Computed values

Compound, Space group, Functional, Remark, Result
Cu3F2Br4, I4/mmm, PET-MAD-S 1.6 (machine-learned potential), -, unit-cell volume (18 atoms) 404.8 Å³; volume per atom 22.49 Å³
HfZrO4, Pc, PBEsol, -, unit-cell volume 133.2 Å³; number of atoms in the cell 12
Sc3AsO6, I2_13, r2SCAN+D4, -, unit-cell volume (80 atoms) 974.4 Å³
NaBeAs, P4/nmm, HSEsol, -, unit-cell volume 101.7 Å³; number of atoms in the cell 6
MoTi5C4Si2, P3m1, r2SCAN, -, unit-cell volume (12 atoms) 143.1 Å³
delafossite CuCoO2, R-3m, r2SCAN, -, unit-cell volume (hexagonal axes) 117.2 Å³; number of atoms in the cell 12
Ga5P2As2Sb, Imm2, PET-MAD-S 1.6 (machine-learned potential), -, unit-cell volume 457.0 Å³; number of atoms in the cell 20
PaPu6O12, R-3, r2SCAN, -, unit-cell volume (hexagonal axes) 875.5 Å³; number of formula units Z 3
Ni6CuGa3, P21/m, r2SCAN, -, unit-cell volume (20 atoms) 227.2 Å³; volume per atom 11.36 Å³
Zr4Ta4Al3Ga, Amm2, SOGGA11, -, unit-cell volume 477.9 Å³; number of formula units Z 2; volume per atom 19.91 Å³
Ba3SeO6, R-3, PET-OMat-S+D3(BJ) (machine-learned potential), -, unit-cell volume (hexagonal axes) 485.7 Å³; number of atoms in the cell 30; volume per atom 16.19 Å³
pyrochroite MnH2O2, P-3m1, rev-vdW-DF2, not the ground state, unit-cell volume (Z = 1) 44.19 Å³